Within r²SCAN, rhodium oxyhydroxide (P21/c, #14) is found to have a net magnetic moment μ of 0.00 μ_B/atom. Within r²SCAN, KOsBr5 (Cmmm) is found to have a net magnetic moment μ of 0.00 μ_B/atom. AuAg2LiTe2 (I4122, #98) was studied in r2SCAN+rVV10, where its net magnetic moment μ equals 0.00 μ_B/atom. Sm4O4Se3 (Amm2, #38) was studied in GGA-PBE (remark: 4f moments left out), where its net magnetic moment μ equals 0.00 μ_B/atom. Within r²SCAN, InNa5O4 (Pmmn, #59) is found to have a net magnetic moment μ of 0.00 μ_B/atom. La8Sb7 (Fm-3m, #225) was studied in r²SCAN, where its net magnetic moment μ equals 0.09 μ_B/atom. ScNdTe3 (Cmcm, #63) was studied in LDA (remark: 4f moments left out), where its net magnetic moment μ equals 0.00 μ_B/atom. Within r²SCAN, Ba2PdWO6 (Fm-3m) is found to have a net magnetic moment μ of 0.00 μ_B/atom.